Cs2SrH4 (space group I4/mmm) was studied in revTPSS, where its unit cell volume equals 365.3 Å³ and its number of atoms in the cell equals 14.